- Ca3Cu2Zn in P4/mmm: DFT (r2SCAN) L* value 77, color coordinate a* 6, b* value 9, CIELAB chroma C* 11
- Cu$_{2}$BeGeTe$_{4}$ in I-4, temperature: 600 K: r2SCAN+rVV10 phonon thermal conductivity in the a direction inside one 100 nm grain 3.1 W/m-K, κ$_{L}$ ∥ b (within one 100 nm grain) 3.1 W/m-K, phonon thermal conductivity in the c direction inside one 100 nm grain 2.5 W/m-K
- Sr$_{2}$CuO$_{3}$ in Immm, oxygen diffusion via vacancies, ion charge: -2, path: the easiest that leads in all three directions: r2SCAN on a learned potential's paths migration energy for three-dimensional diffusion 3.08 eV
- Y$_{3}$Ir$_{2}$Ge$_{4}$ in C2/m: DFT (r2SCAN) atomic volume 20.0 A^3/atom
- K$_{2}$PtSe$_{2}$ in Immm, +1.5% shear deformation between [100] and [010]: DFT (r2SCAN) mean NN distance 2.831 Å, min. K–1NN distance 3.344 Å, longest K–neighbour distance in the first coordination sphere 4.292 Å
- RuCoNi in P3m1: SevenNet-0 (machine-learned potential) second-order elastic constant C$_{44}$ 40.01 GPa, ν$_{VRH}$ 0.401, polycrystalline longitudinal sound velocity 5.674 km s⁻¹, shear sound speed (polycrystalline) 2.309 km s⁻¹, Debye temperature derived from elastic moduli 338.5 K
- KZn(HSO4)(SO4)·2H2O in P1, No. 1: r2SCAN shifted to the HSE06 gap long-wavelength refractive index 1.55, optical dielectric constant 2.41, real refractive index (589 nm) 1.56, long-wavelength birefringence 0.026, Δn(589 nm) 0.027, Abbe no. 84
- Zr$_{5}$Ta$_{2}$Nb$_{5}$O$_{5}$N$_{15}$ in Cm: DFT (r2SCAN) calculated minimum direct band gap 1.82 eV
- CaSc$_{2}$TiO$_{6}$ in R3, nitrogen on the oxygen site, Wyckoff position 9b at (0.02, 0.33, 0.12): r2SCAN with HSE06 band edges luminescence band width at 300 K for capture of an electron by the defect with charge 0 0.69 eV
- Sn6NbOF15 in Cc: DFT (r2SCAN) main component V$_{zz}$ of the EFG tensor at Nb -5.79 ×10²¹ V/m², η$_{Q}$(Nb) 0.18, absolute value of eQV_zz/h at the niobium nucleus 44.8 MHz, highest-frequency Nb NQR line 7.44 MHz, main component V$_{zz}$ of the EFG tensor at O -2.76 ×10²¹ V/m², η$_{Q}$(O) 0.84
- Bi$_{2}$In$_{4}$S$_{9}$ in P2$_{1}$/m, (001)-oriented surface, terminated by Bi over S (out of InS$_{2}$), S, InS (out of InS$_{2}$) and In: r2SCAN+rVV10 surface formation energy 0.59 J m⁻²
- CsCl-type BaSe: r2SCAN+rVV10 average QTAIM atomic volume of Ba 26.5 Å³, average QTAIM atomic volume of Se 35.2 Å³
- Ga$_{5}$As$_{2}$PS$_{3}$ in Pmm2, free carriers (electrons): HSE06 with spin–orbit coupling Seebeck coefficient at 300 K and a carrier concentration of 1e+18 cm⁻³ -306 uV/K, Seebeck coefficient at 300 K and a carrier concentration of 1e+19 cm⁻³ -149 uV/K, Seebeck coefficient at 300 K and a carrier concentration of 1e+20 cm⁻³ -57 uV/K
- C$_{13}$H$_{8}$ClF$_{2}$NO in P-1: r2SCAN+rVV10 E above hull 300 meV/atom, cohesive energy E$_{c}$ 5.24 eV per atom, density 1.68 g cm⁻³
- PdV$_{2}$S$_{4}$ in P-1: r2SCAN with spin–orbit coupling local orbital moment on Pd with [1 −0.55 −0.23] as the spin quantisation axis 0.002 Bohr magnetons, local orbital moment on V with [1 −0.55 −0.23] as the spin quantisation axis -0.026 Bohr magnetons
- Nb2Se in C2/m: DFT (r2SCAN) bare conduction-electron plasma energy E$_{p}$ 2.45 eV, smallest principal value of unscreened ħω_p 2.14 eV, lowest plasmon excitation energy 21.85 eV, solar absorptance of an opaque sample 43 %, daylight transmission at 10 nm thickness 22 %, bandwidth of hyperbolic dispersion 0.00 eV